formula  symmetry  functional  result
hexagonal SrLaIn  P63/mmc, hexagonal  DFT (r2SCAN)  convex hull distance ΔE_hull 0.0 meV per atom; cohesive energy per atom 3.21 eV atom⁻¹; N(E_F) 0.12 per eV per atom; bare Sommerfeld coefficient 0.81 mJ/(mol K²); theoretical density 5.44 g/cm^3
monoclinic Ag2InSe3  Cc, monoclinic  r2SCAN+rVV10  convex hull distance ΔE_hull 72 meV per atom; cohesive energy per atom 3.14 eV atom⁻¹; N(E_F) 0.52 per eV per atom; bare Sommerfeld coefficient 7.38 mJ/(mol K²); theoretical density 5.86 g/cm^3
hexagonal NiCuSi  P63/mmc, hexagonal  DFT (r2SCAN)  convex hull distance ΔE_hull 51 meV per atom; cohesive energy per atom 4.68 eV atom⁻¹; N(E_F) 0.23 per eV per atom; bare Sommerfeld coefficient 1.59 mJ/(mol K²); theoretical density 7.44 g/cm^3
hexagonal Pd6Ge2S  P-62m, hexagonal  DFT (r2SCAN)  convex hull distance ΔE_hull 95 meV per atom; cohesive energy per atom 4.30 eV atom⁻¹; N(E_F) 0.33 per eV per atom; bare Sommerfeld coefficient 7.02 mJ/(mol K²); theoretical density 10.06 g/cm^3
orthorhombic Rb2SnO2  P212121, orthorhombic  DFT (r2SCAN)  phonon entropy at 50 K 34.0 J/(mol K); phonon entropy at 100 K 78.5 J/(mol K); phonon entropy at 200 K 141.5 J/(mol K); phonon entropy at 298 K 184.0 J/(mol K); phonon entropy at 600 K 266.0 J/(mol K); phonon entropy at 1000 K 328.5 J/(mol K)
tetragonal PtRhB2  I-4m2, tetragonal  PBEsol+DMFT  electronic heat capacity coefficient 5.316 mJ/(mol K²)
tetragonal Mg5AgZn2  I4/mcm, tetragonal  DFT (r2SCAN)  convex hull distance ΔE_hull 47 meV per atom; cohesive energy per atom 1.88 eV atom⁻¹; N(E_F) 0.26 per eV per atom; bare Sommerfeld coefficient 4.96 mJ/(mol K²); theoretical density 3.85 g/cm^3
orthorhombic La2Ni3Ga5  Ibam, orthorhombic  DFT (r2SCAN)  convex hull distance ΔE_hull 18 meV per atom; cohesive energy per atom 4.22 eV atom⁻¹; N(E_F) 0.47 per eV per atom; bare Sommerfeld coefficient 11.1 mJ/(mol K²); theoretical density 7.48 g/cm^3